| Compound | Space group | System | Method | Remark | Result |
|---|---|---|---|---|---|
| Si2ON2 | Cmc21 | interstitial H | r2SCAN with HSE06 band edges | - | transition level above valence band (+1/-1) 3.86 eV; transition level below conduction band (+1/-1) 2.75 eV |
| CsSbH₂Cl₈ | #2 | hydrogen vacancy defect | r2SCAN+rVV10 with HSE06 band edges | - | transition level above valence band (+1/0) 1.52 eV; transition level below conduction band (+1/0) 1.87 eV; transition level above valence band (0/-1) 2.23 eV; transition level below conduction band (0/-1) 1.17 eV |
| tungstenite (tungsten disulfide) | #194 | complex of a carbon substitutional on sulfur and a tantalum substitutional on tungsten | r2SCAN | - | transition level above valence band (-1/-2) 0.90 eV |
| SrBi2O6 | P-31m | Sr on Bi's site | r2SCAN with HSE06 band edges | further charges may be stable | transition level above valence band (-2/-3) 2.56 eV; transition level below conduction band (-2/-3) 0.21 eV |